Calculated properties

[r2SCAN] NpPS4 (I41/acd), 237Np Mössbauer spectrum: average isomer shift relative to NpAl2 = 30 mm/s